First-principles data

amorphous As15S85
functional: r2SCAN+rVV10
remark: a learned potential made the glass; this method failed its lab check; its conductivities tend to be low
vibrational thermal conductivity at 100 K in the Allen–Feldman model: 0.136 W/(m·K)
vibrational thermal conductivity at 150 K in the Allen–Feldman model: 0.144 W/(m·K)
vibrational thermal conductivity at 200 K in the Allen–Feldman model: 0.148 W/(m·K)
vibrational thermal conductivity at 250 K in the Allen–Feldman model: 0.150 W/(m·K)
vibrational thermal conductivity at 400 K in the Allen–Feldman model: 0.152 W/(m·K)
vibrational thermal conductivity at 500 K in the Allen–Feldman model: 0.153 W/(m·K)

YGd3O6 (space group R-3), (14-50) face, outermost layer O (out of GdO), subsurface O, Gd (out of GdO) and Gd4Y2O8, from the bulk band edges
functional: r2SCAN
surface electron affinity (EA): 1.1 eV